Computed values

Y4Se3S (space group Pm-3m) was studied in DFT (PBEsol), where its lowest zone-center optical phonon frequency (negative if imaginary) equals 57.39 1/cm.

Within r2SCAN meta-GGA, the (100) surface of LaCoAsN (space group P4/nmm) (ending in LaCoAsN over LaCoAsN) is found to have a local moment on the cobalt atoms nearest the surface of 1.25 μ_B.

ZnIr2Ge (space group P4/mmm) was studied in r2SCAN meta-GGA, where its mean ε2 over 800–2500 nm (interband only, no Drude term) equals 26.

BaS3 (space group P21212) (300 K) was studied in r2SCAN+rVV10, where its lattice thermal conductivity κL of an individual 100 nm crystallite along the a axis equals 0.78 W m⁻¹ K⁻¹, its lattice thermal conductivity along the b axis within a single 100 nm grain equals 0.79 W m⁻¹ K⁻¹ and its lattice thermal conductivity κL of an individual 100 nm crystallite along the c axis equals 0.81 W m⁻¹ K⁻¹.

Within r2SCAN + spin-orbit coupling, VRhIrZn (space group Pmm2) is found to have an orbital contribution to the V magnetic moment with spins oriented along the c axis of 0.032 μ_B.

N-type carriers in SnSr2Te3 (space group Immm) was studied in r2SCAN + spin-orbit coupling, where its thermoelectric power (TEP) at 900 K with doping of 1e+18 per cubic centimetre equals -618 μV K⁻¹, its thermoelectric power (TEP) at 900 K with doping of 1e+19 per cubic centimetre equals -423 μV K⁻¹, its thermoelectric power (TEP) at 900 K with doping of 1e+20 per cubic centimetre equals -229 μV K⁻¹ and its thermoelectric power (TEP) at 900 K with doping of 1e+21 per cubic centimetre equals -58 μV K⁻¹.

A (110)-oriented surface of ZnCuPtTa (space group F-43m) (d_slab = 17.4 Å) was studied in r2SCAN meta-GGA, where its surface energy equals 2.04 J m-2.

Sc4GeSbTe2 (space group P2/m) was studied in r2SCAN meta-GGA, where its single-crystal elastic constant C46 equals 14.7 GPa.